First-principles data

1. sulvanite Cu3NbS4 (P-43m), temperature: 300, carriers: holes, doping: 19: AMSET in r2SCAN with spin-orbit coupling mobility of holes at 300 K by AMSET 220 cm²/(V s), Seebeck coefficient with 10¹⁹ holes per cm³ at 300 K by AMSET 372 μV/K, peak power factor with holes at 300 K by AMSET 22.0 μW/(cm K²)